Formula, Space group, System, expt., Functional, Remark, Result
PbSnTe₂, "R3m, No. 160", -, -, r2SCAN+rVV10 and r2SCAN, signs depend on the cell's orientation, piezoelectric strain coefficient (d15) -66.6 pC/N; piezoelectric strain coefficient (d22) 26.9 pC/N; piezoelectric strain coefficient (d31) 9.8 pC/N; piezoelectric strain coefficient (d33) -80.2 pC/N
Co3Pt3Ni, R3m, -, -, PBEsol, -, net magnetic moment 0.97 μB per atom
Heusler Pd₂HfAl, -, -, "a = 6.376 Å (L2_1 Heusler, polycrystal, powder XRD)", vdW-DF3-opt2, -, lattice constant a 6.383 Å
MgSiO₃ perovskite, -, Li_{Mg}, -, r2SCAN with HSE06 band edges, further charges may be stable, emission width at 300 K (electron capture at charge 0) 0.86 eV
Cs2Cu3ZrF12, R-3m, -, -, r2SCAN, -, elastic constant (C11) 81.6 GPa; elastic constant (C12) 31.2 GPa; elastic constant (C13) 21.1 GPa; elastic constant (C33) 54.5 GPa; elastic constant (C44) 14.1 GPa; elastic constant (C14) -1.3 GPa
Ca₃NbO₄, "P2/c, No. 13", -, -, r2SCAN, -, density of states within about 0.4 eV of the Fermi level 0.163 states/eV per atom
Pb₃Se₂Te, "P3̄m1, No. 164", -, -, HSE06, -, calculated smallest direct gap 0.807 eV
PdBi, P63/mmc, (10-11) surface, -, r2SCAN, -, work function 4.40 eV
KMo(SO₄)₂, "P3̄, No. 147", -, -, r2SCAN+U, -, field gradient Vzz (K) 1.90 ×10²¹ V/m²; field gradient's asymmetry (K) 0.00; quadrupole coupling size (K) 2.77 MHz; highest NQR line (K) 1.39 MHz; field gradient Vzz (Mo) -2.85 ×10²¹ V/m²; field gradient's asymmetry (Mo) 0.00
Ta₂SnMoS₆Se₂, "Pm, No. 6", "SL with (m, n) = (2, 2)", -, rev-vdW-DF2, -, formation energy -0.76 eV per atom
Pb4Zr3TiO12, Cm, (11-2) surface, -, r2SCAN, -, surface energy 1.00 J/m²
NbP(001)/BaO₂(001) interface, -, -, -, r2SCAN+rVV10, -, shortest distance across 1.77 Å